Task: estimate the HSE result for tetragonal TaSiSb (P4/nmm) (remark: doubtful: it includes the strain energy of another functional's geometry).
Answer: enthalpy of formation -0.40 eV per atom

Task: estimate the r²SCAN result for Y6Rh2Ag (Immm).
Answer: enthalpy of formation -0.50 eV per atom

Task: estimate the r²SCAN result for HgAlGa3Sb4Te (Pm).
Answer: enthalpy of formation -0.22 eV per atom

Q: What does r²SCAN give for monoclinic ZrCu₂Li₂Se₄ (C2/m)?
A: The enthalpy of formation is -1.06 eV per atom.